Computed values

We ran r2SCAN shifted to the HSE06 gap + SOC on CsPbSbBr6 (P312) and found that its threshold energy for direct absorption of 1 per micrometer is 3.20 eV, its computed optical absorption onset relative to Eg is 0.05 eV, its threshold energy for direct absorption of 10 per micrometer is 3.41 eV, its linear absorption coefficient (direct transitions, 589 nm) is 0.00 per μm and its photovoltaic efficiency limit of a 0.5 μm film from direct optical transitions is 2.8 %. We ran r2SCAN, harmonic on Sc6SbO12 (R-3) and found that its maximum phonon frequency (r2SCAN) is 731 1/cm, its lowest r2SCAN vibrational frequency among modes that double the unit cell (negative for an imaginary mode) is 48 1/cm, its upper bound over lower bound of the lowest forbidden phonon frequency range (DFT-r2SCAN, 1 if there is none) is 1.03 and its volumetric lattice heat capacity CV/V at 298 K from r2SCAN harmonic phonons is 2.82 MJ/(m³·K). When Mg12In3Sn (P4/mmm) is calculated with r²SCAN, the CIE 1976 lightness is 91, the color coordinate a* is 1, the CIE 1976 b* coordinate is 0.00 and the colour coordinate C* (CIELAB) is 1. We ran r²SCAN on FeCoPt2 (I4/mmm) and found that its E_form is -0.29 eV per atom.